Within r2SCAN, Ti2CrCoPt2Al2 [P-4m2] (remark: doubtful) is found to have a density of electronic states g(E) within roughly 0.4 eV on either side of the Fermi level of 0.364 states/eV per atom, a near-EF spin polarization of 85.82 % and a maximum local spin moment of 1.545 μB. SrPbP [P4/nmm, no. 129] (at a pressure of 3 GPa) was studied in r2SCAN (remark: without LO-TO splitting), where its maximum zone-center phonon frequency (no LO-TO splitting) equals 341 cm^-1. A-type Lu2O3 was studied in r2SCAN shifted to the HSE06 gap, where its ordinary index no at 589 nm (E ⊥ c) equals 2.07 and its refractive index nc at 589 nm equals 2.03. Experimentally, Lu2O3 (C, Ia-3) has a refractive index of 1.927 (at 589 nm). Experimentally, Lu2O3 (Ia-3) has a refractive index of 1.93 (ceramic, at 532 nm). HfRh5Al4 [P4/mmm, no. 123] was studied in r2SCAN, where its absorption cross section per particle volume (C_abs/V) for a small sphere immersed in water, 400 to 700 nm equals 18 μm²/μm³ and its absorption cross section per particle volume (C_abs/V) for a small sphere immersed in water, 700 to 1350 nm equals 5.1 μm²/μm³. Pt2Pd2Ni5 [C2/m, no. 12] was studied in EAM (force field), where its atomic volume equals 13 A^3/atom. Within r2SCAN, Na2La14Ge7Te8 [R-3m, no. 166] is found to have an elongation of the Wulff shape of 1 and a dominant facet family's share of the equilibrium crystal shape (ECS) area of 85 %. Sn2P2S6 [C2/m, no. 12] was studied in r2SCAN+rVV10, where its electron effective mass for density of states calculations equals 0.77 m_0, its effective density of states in the conduction band at 300 K equals 1.7e+19 cm⁻³, its spacing of the two lowest CBs equals 0.84 eV, its hole effective mass equals 0.66 m_0, its mh* (DOS) equals 1.5 m_0 and its Nv at 300 K equals 4.4e+19 cm⁻³. Within PBEsol, SmOBr [R-3m, no. 166] is found to have a density of electronic states g(E) within roughly 0.2 eV on either side of the Fermi level of 2.438 states/eV per atom, a near-EF spin polarization of 100 % and a maximum local spin moment of 5.037 μB. Within r2SCAN, AcNpO4(OH)2 [P-1] is found to have a hole mass 10° off [11−1] of 1.9 m_0, a hole mass 15° off [1−10] of 3.6 m_0 and a hole mass 2° off [101] of 10 m_0. Ga7AlSb4As4 [P-42m, no. 111] was studied in r2SCAN+rVV10, where its compression modulus equals 64 GPa. Within r2SCAN+rVV10, RbMnSbTe3 [P2_1/m, no. 11] is found to have an effective mass of holes in the b direction of 0.32 m_0, a hole effective mass mh* at 4° from the (100) normal of 1.4 m_0 and a hole eff. mass (4° from c) of 5.4 m_0. OsO2 [Pa-3] was studied in r2SCAN (remark: metallic, and in good metals electrons carry most of the heat), where its κe (Wiedemann–Franz, 300 K) equals 34 W/m·K, its B/G equals 2.00, its longitudinal speed of sound equals 6.69 km/s, its transverse sound velocity equals 3.66 km/s, its average acoustic velocity equals 4.08 km/s, its Debye temperature equals 570 K and its κL,min equals 1.7 W/m·K. AuCd-type MoIr was studied in optB86b-vdW, where its density of electronic states g(E) within roughly 0.2 eV on either side of the Fermi level equals 0.685 states/eV per atom and its mean Fermi velocity ⟨vF⟩ equals 5.424 10⁵ m/s. Cr2MnAl [Immm, no. 71] was studied in r2SCAN, where its reflectance at a wavelength of 450 nm equals 48 %, its reflectance at a wavelength of 550 nm equals 48 %, its reflectance at a wavelength of 633 nm equals 47 % and its reflectance at a wavelength of 650 nm equals 47 %. Within r2SCAN, MgAu14Zn [P4/mmm, no. 123] is found to have a CIELAB lightness of 86, a CIELAB red-green coordinate a* of 12, a CIELAB b* of 24 and a colour coordinate C* (CIELAB) of 27. FePdNi [I4mm, no. 107] was studied in EAM (force field), where its G_Hill equals 40.52 GPa, its Young's modulus (Voigt–Reuss–Hill average) equals 111.4 GPa, its energy relative to the C2/m phase equals 4.81 meV/atom, its Poisson's ratio (Voigt–Reuss–Hill average) equals 0.375, its longitudinal acoustic velocity (polycrystalline average) equals 4.567 km/s and its speed of sound (shear waves, polycrystal) equals 2.042 km/s. Sm2O2(CN2) [P-3m1, no. 164] was studied in r2SCAN, where its 11 component of the elastic stiffness tensor in Voigt notation equals 184 GPa, its 12 component of the elastic stiffness tensor in Voigt notation equals 89.6 GPa, its 13 component of the elastic stiffness tensor in Voigt notation equals 86.2 GPa, its 33 component of the elastic stiffness tensor in Voigt notation equals 221 GPa, its 44 component of the elastic stiffness tensor in Voigt notation equals 7.8 GPa and its 14 component of the elastic stiffness tensor in Voigt notation equals -2.8 GPa. KCr(SO4)2 [P-3, no. 147] (absolute temperature 300 K) was studied in r2SCAN+U, where its phonon frequency at which cumulative κ_lat reaches 50% of the total equals 66 cm^-1 and its phonon frequency at which cumulative κ_lat reaches 90% of the total equals 347 cm^-1. Ta6NbRu [I4/mmm, no. 139] was studied in r2SCAN, where its electric field gradient (EFG) Vzz at niobium nuclei equals -4.98 ×10²¹ V/m², its electric field gradient asymmetry η at the niobium nucleus equals 0.00, its abs(CQ) for Nb equals 38.5 MHz, its highest pure quadrupole resonance frequency of niobium equals 6.42 MHz, its electric field gradient (EFG) Vzz at ruthenium nuclei equals 2.68 ×10²¹ V/m² and its electric field gradient asymmetry η at the ruthenium nucleus equals 0.00. Within r2SCAN+rVV10 with HSE06 band edges, Pmc21 AlInN2(100) [wurtzite (11-20)] on Cm InGa3N4(010) [wurtzite (11-20)] is found to have a VBO (film relative to the substrate) of -0.31 eV and a CBO (film relative to the substrate) of 0.02 eV. Within r2SCAN+U, Ba2NdCu3O6 [P4/mmm, no. 123] is found to have an O 2p PDOS per atom integrated over occupied states of 5.2 and a centroid of the occupied O 2p PDOS (E_VBM = 0) of -2.58 eV. C2H6S2 [P212121] was studied in LC-ωPBE, where its computed electronic band gap equals 11.0 eV. Within r2SCAN+rVV10, YBiO [I4/mmm, no. 139] is found to have an atomic volume of 22 A^3/atom. Within r2SCAN, Na2Pd3O4 [Immm, no. 71] is found to have a B/G of 2.92, a longitudinal speed of sound of 4.95 km/s, a transverse sound velocity of 2.40 km/s, an average acoustic velocity of 2.70 km/s, a Debye temperature of 349 K and a κL,min of 1.0 W/m·K. Within HSE06, Na2CrVN4 [I-4, no. 82] is found to have a computed direct gap Eg^dir of 0.55 eV. SiO2 (100) [P4_12_12]/orthorhombic Al2TiO5 (010) was studied in r2SCAN+rVV10, where its shortest film–substrate distance equals 1.63 Å. Y8MnFe4Sc2GaO24 [I4_1, no. 80] was studied in r2SCAN, where its atomic volume equals 13 A^3/atom. Within r2SCAN, Y2PtCu [P2_1/m, no. 11] is found to have a DOS at the Fermi level of 0.58 per eV per atom. Within HSE06, BaSrY4O8 [Pmc2_1, no. 26] is found to have a computed direct gap Eg^dir of 4.98 eV. Electrons as charge carriers in TlTmSe2 [R-3m, no. 166] was studied in r2SCAN+SOC, where its thermopower at 300 K for a doping level of 1e+18 cm⁻³ equals -612 uV/K, its thermopower at 300 K for a doping level of 1e+19 cm⁻³ equals -414 uV/K, its thermopower at 300 K for a doping level of 1e+20 cm⁻³ equals -220 uV/K and its thermopower at 300 K for a doping level of 1e+21 cm⁻³ equals -63 uV/K. Cu3TeS3Cl [R3m, no. 160] was studied in r2SCAN, where its 11 component of the elastic stiffness tensor in Voigt notation equals 96.7 GPa, its 12 component of the elastic stiffness tensor in Voigt notation equals 42.1 GPa, its 13 component of the elastic stiffness tensor in Voigt notation equals 39.2 GPa, its 33 component of the elastic stiffness tensor in Voigt notation equals 111 GPa, its 44 component of the elastic stiffness tensor in Voigt notation equals 8.7 GPa and its 14 component of the elastic stiffness tensor in Voigt notation equals -4.8 GPa. TiW2Ru5B2 [P4/mbm, no. 127] was studied in r2SCAN, where its Im ε_inter at ħω = 0.5 eV equals 7.4, its Im ε_inter at ħω = 0.75 eV equals 13, its Im ε_inter at ħω = 1 eV equals 24, its Im ε_inter at ħω = 1.25 eV equals 25, its Im ε_inter at ħω = 1.5 eV equals 26 and its Im ε_inter at ħω = 2 eV equals 29.